Calculated properties

cubic CaS(100)/tetragonal GeO<sub>2</sub>(100) stack by r²SCAN+rVV10 => work of interfacial separation 0.33 J/m^2, minimum interfacial distance 2.73 angstrom, interfacial dipole energy -0.69 eV
Mn<sub>2</sub>CuAl<sub>3</sub> (P4/mmm, tetragonal) by r2SCAN meta-GGA => modulus of the copper nuclear quadrupole coupling e²Qq/h 5.14 MHz, maximum copper nuclear quadrupole resonance (NQR) frequency 2.57 MHz
Ca<sub>2</sub>Pt<sub>2</sub>AlSn<sub>3</sub> (Cm, monoclinic) by r2SCAN meta-GGA => color coordinate L* 77, color coordinate a* 2, b* -1, CIELAB chroma C* 2
LaRh<sub>3</sub>Si<sub>2</sub> (P6/mmm, hexagonal) by r²SCAN with spin–orbit coupling (remark: The undoped crystal's own electrons and holes change the coefficient by 10 μV/K or more up to 10²¹ per cm³ at 300 K, up to 10²¹ at 600 K and up to 10²¹ at 900 K, and the second set's often at heavier doping and lower temperature too. Those values, of which some even have their sign reversed, hang on the overlap, and on giving electrons and holes the same relaxation time) => thermopower S (undoped, a direction, 300 K) -3 uV/K, thermopower S (undoped, a direction, 600 K) -9 uV/K, thermopower S (undoped, a direction, 900 K) -16 uV/K, Seebeck tensor component S<sub>cc</sub> at 300 K without doping 3 uV/K, Seebeck tensor component S<sub>cc</sub> at 600 K without doping 3 uV/K, Seebeck tensor component S<sub>cc</sub> at 900 K without doping 2 uV/K
BeMg<sub>3</sub>Se<sub>2</sub>Te<sub>2</sub> (Pmm2, orthorhombic) by HSE06 hybrid DFT => cell volume per atom 27.1 Å³ per atom
MgHf<sub>2</sub>Pd<sub>3</sub> (P4/mmm, tetragonal) by r2SCAN meta-GGA => formation energy from the elements -0.66 eV/atom
BaRh4Ge6 (I-42m) by r2SCAN meta-GGA => R(450 nm) 52 %, R(550 nm) 53 %, R(633 nm) 50 %, R(650 nm) 49 %
LiRuCl<sub>2</sub>F<sub>4</sub> (P-42<sub>1</sub>m, tetragonal) by r²SCAN+rVV10 => modulus of the ruthenium nuclear quadrupole coupling e²Qq/h 5.70 MHz, maximum ruthenium nuclear quadrupole resonance (NQR) frequency 1.56 MHz, V<sub>zz</sub> at the Cl nucleus 17.1 ×10²¹ V/m², Cl quadrupolar asymmetry parameter η<sub>Q</sub> 0.20, modulus of the chlorine nuclear quadrupole coupling e²Qq/h 33.9 MHz, maximum chlorine nuclear quadrupole resonance (NQR) frequency 17.1 MHz
LiTlMnCl<sub>4</sub> (P2<sub>1</sub>/m, monoclinic) by r²SCAN+U+rVV10 => distance to the convex hull 84 meV atom⁻¹, density 4.09 g cm⁻³, formation energy with SOC -1.538 eV/atom
CaAu<sub>2</sub>O<sub>4</sub> (I4<sub>1</sub>/a, tetragonal), H interstitial defect by r²SCAN with HSE06 band edges => ε(0/+) − E<sub>v</sub> 2.31 eV, E<sub>c</sub> − ε(0/+) 1.04 eV
Fm-3m PbSe(100) on P42/m PdS(001) by r²SCAN+rVV10 with HSE06 band edges => barrier height for holes going from PbSe to PdS 0.552 eV
NiRuGe<sub>2</sub> (Pmc2<sub>1</sub>, orthorhombic) by r2SCAN meta-GGA => V<sub>zz</sub> at the Ni nucleus 2.18 ×10²¹ V/m², Ni quadrupolar asymmetry parameter η<sub>Q</sub> 0.14, modulus of the nickel nuclear quadrupole coupling e²Qq/h 8.53 MHz, maximum nickel nuclear quadrupole resonance (NQR) frequency 4.28 MHz, V<sub>zz</sub> at the Ru nucleus 7.08 ×10²¹ V/m², Ru quadrupolar asymmetry parameter η<sub>Q</sub> 0.37
ordered Mg<sub>0.5</sub>Hg<sub>0.5</sub>O (R-3m, rhombohedral), -1.2% uniaxial strain along [0001] by DD-RSH-CAM => computed minimum direct band gap 4.631 eV
MnPS (P2<sub>1</sub>/c, monoclinic) by r2SCAN meta-GGA => maximum integrated spin magnetization within an atomic sphere 2.15 μ_B
SrCr<sub>2</sub>O<sub>4</sub> (P2<sub>1</sub>/m, monoclinic) by r²SCAN+U => b-axis electron effective mass 0.38 m₀, a-axis electron effective mass 5.9 m₀
rhombohedral NaInSe<sub>2</sub>(10-14)/tetragonal Cs<sub>2</sub>HgO<sub>2</sub>(110) stack by r²SCAN+rVV10 => work of interfacial separation 0.430 J/m^2, minimum interfacial distance 2.15 angstrom, interfacial dipole energy 1.63 eV